Calculated properties

* triclinic Hg2Zn2MgSe2Te3 (P1, No. 1): r2SCAN meta-GGA cell volume 595.3 Å³, number of formula units Z 2, volume per atom 29.76 Å³
* monoclinic CoLi2O2F (Cm, No. 8): r2SCAN+U cell volume (Z = 4) 193.2 Å³
* MgHg3S4 (P-43m): r2SCAN meta-GGA cell volume 201.6 Å³, number of formula units Z 1, volume per atom 25.19 Å³
* HfTe2 (P-3m1): PBE+D3(BJ) cell volume (3 atoms) 85.59 Å³
* trigonal Be3ZnTe4 (P3m1, No. 156): r2SCAN meta-GGA cell volume (Z = 1) 193.0 Å³, volume per atom 24.12 Å³
* tetragonal Pt2NiTi (I4/mmm, No. 139): DFT (PBE) cell volume (8 atoms) 114.3 Å³
* rhombohedral RhDyBa3O6 (R-3c, No. 167): r2SCAN meta-GGA cell volume (hexagonal axes, 66 atoms) 1061 Å³, volume per atom 16.07 Å³
* rhombohedral IrNaSe2 (R-3m, No. 166): r2SCAN+rVV10 cell volume (hexagonal axes) 241.7 Å³, number of atoms in the cell 12
* hexagonal SnZr2N (P63/mmc, No. 194): r2SCAN+SOC cell volume (8 atoms) 138.4 Å³, volume per atom 17.30 Å³
* orthorhombic W2Nb4Si3Ge (Imma, No. 74): r2SCAN meta-GGA cell volume (40 atoms) 619.8 Å³
* orthorhombic MnP (Cmcm, No. 63): HSE06 hybrid DFT cell volume 88.28 Å³, number of atoms in the cell 8
* rhombohedral BiLu3O6 (R-3, No. 148): DFT (PBEsol) cell volume (hexagonal axes, Z = 6) 879.8 Å³
* monoclinic Pt2LaGe2 (P21/m, No. 11): r2SCAN meta-GGA cell volume 195.0 Å³, number of formula units Z 2, volume per atom 19.50 Å³
* trigonal VAgTeO6 (P-31c, No. 163): r2SCAN meta-GGA cell volume (18 atoms) 226.4 Å³
* hexagonal OsMn3W2 (P63/mmc, No. 194): r2SCAN meta-GGA cell volume 162.8 Å³, number of formula units Z 2, volume per atom 13.57 Å³
* tetragonal Nb3Ta4Hf (P4/mmm, No. 123): r2SCAN meta-GGA cell volume 148.2 Å³, number of atoms in the cell 8, volume per atom 18.53 Å³
* tetragonal ScSbS (P4/nmm, No. 129): DFT (PBEsol) cell volume (Z = 2) 130.1 Å³, volume per atom 21.69 Å³
* tetragonal Cu2BaP2 (I4/mmm, No. 139): r2SCAN meta-GGA cell volume (Z = 2) 179.7 Å³
* Hf2CoPd2Si4 (Imm2): DFT (PBE) cell volume 305.6 Å³, number of atoms in the cell 18, volume per atom 16.98 Å³
* hexagonal Zn5Mo (P-62m, No. 189): DFT (PBEsol) cell volume 84.09 Å³, number of atoms in the cell 6, volume per atom 14.01 Å³
* tetragonal TiMgLi2O4 (P4/nmm, No. 129): r2SCAN meta-GGA cell volume 140.6 Å³, number of formula units Z 2
* Mg3YZn3 (P63/m): DFT (PBEsol) cell volume 274.1 Å³, number of atoms in the cell 14
* orthorhombic Cr4N (Cmmm, No. 65): r2SCAN meta-GGA cell volume 103.1 Å³, number of formula units Z 2
* tetragonal InS (I4/mcm, No. 140): HSE06 hybrid DFT cell volume (Z = 8) 414.9 Å³
* beta-Li3Sb: DFT (PBEsol) cell volume 273.7 Å³, number of formula units Z 4, volume per atom 17.10 Å³
* HfZr2N3 (Immm): DFT (PBEsol) cell volume (Z = 2) 140.0 Å³, volume per atom 11.66 Å³
* orthorhombic Ni6Pd3PtCo2 (Pmm2, No. 25): EAM (force field) cell volume 147.6 Å³, number of formula units Z 1
* hexagonal Mn2Zr (P63/mmc, No. 194): r2SCAN meta-GGA cell volume (12 atoms) 199.8 Å³
* trigonal MoNbSe2Te2 (P3m1, No. 156): BEEF-vdW (remark: doubtful) cell volume (6 atoms) 151.4 Å³
* tetragonal GaCuY2 (P4/mmm, No. 123): MACE-MPA-0 (machine-learned potential) cell volume (Z = 1) 88.61 Å³, volume per atom 22.15 Å³
* tetragonal Bi2NiRuTi2 (I-42d, No. 122): HSE06 hybrid DFT cell volume 456.2 Å³, number of atoms in the cell 24
* tetragonal CrAcBaO4 (I4mm, No. 107): r2SCAN+U cell volume 205.2 Å³, number of formula units Z 2